## MgNiTi₂O₆ in R3
r2SCAN+U results
net magnetic moment: 0.00 μB per atom

## TiS₂(0001) (P3̄m1) grown on La₂O₂Se(0001) (P3̄m1)
r2SCAN+rVV10 with HSE06 band edges results
valence offset (film less substrate): -0.300 eV
conduction offset (film less substrate): -2.95 eV

## In₂GaTiBr₆ in P1̄
r2SCAN+U+rVV10 results
hole mass (at 15° from a): 0.90 m_e
hole mass (at 21° from [1−10]): 1.9 m_e
hole mass (at 9° from the normal to the ab plane): 4.2 m_e

## CaNiGeSi₂ in I4mm
r2SCAN results
density of states within about 0.2 eV of the Fermi level: 0.268 states/eV per atom
Drude plasma energy (mean over directions): 4.538 eV
Drude plasma energy (in the basal plane): 4.906 eV
Drude plasma energy (along c): 3.693 eV
resistivity times mean free path, ρλ (mean over directions): 17.45 10⁻¹⁶ Ω m²
resistivity times mean free path, ρλ (in the basal plane): 15.73 10⁻¹⁶ Ω m²

## calcium neptunate in C2/m
r2SCAN+U results
formation energy: -3.17 eV per atom

## Sr₄SiGeO₈ in F222, +1.5% shear strain between [100] and [001]
B3LYP results
calculated band gap: 5.54 eV

## (100) Pd₉Si₂ surface in Pnma
r2SCAN results
work function: 4.96 eV

## SrCa₅Au₆ in Cmmm
r2SCAN results
shear modulus: 21.2 GPa
Young's modulus: 56.2 GPa
Poisson ratio: 0.32
density: 8.43 g/cm³
hydrostatic bulk modulus: 53.2 GPa
universal anisotropy index: 0.03

## TiRu6Ge6 in P6/mmm, on the lattice of TiCo6Ge6
HSE06 results
density of states within about 0.4 eV of the Fermi level: 0.377 states/eV per atom
spin polarisation near the Fermi level: -2.92 %
largest spin moment on one atom: 0.741 μB

## La2Be2GeO7 in P-421m
r2SCAN results
isochoric specific heat at 298 K: 0.441 J/(g K)

## HfRuCoZn in F4̄3m
MACE-MPA-0 (machine-learned potential) results
lowest optical phonon at the zone centre (negative if imaginary): 151.2 cm⁻¹

## LiSnF₅ in C2/c
r2SCAN results
mean Bader charge (Li): 0.92 e
mean Bader charge (Sn): 2.87 e
mean Bader charge (F): -0.76 e

## molybdic anhydride in Pna2₁, Ta substitutional on Mo (Ta_Mo)
r2SCAN with HSE06 band edges results
unpaired electrons (charge +2): 1
unpaired electrons (charge +1): 0.00
unpaired electrons (charge -1): 0.00

## Mn₄BeAlB₄ in Immm
r2SCAN results
net magnetic moment: 0.00 μB per atom

## amorphous Zr–Y–O (22.7 at.% Zr, 12.8 at.% Y and 64.5 at.% O)
r2SCAN+rVV10 results
remark: a learned potential made the glass
electronic dielectric constant: 4.47
static dielectric constant: 23.5

## RbLaPuBr₆ in P3̄1c
HSE06 results
calculated least direct gap: 1.60 eV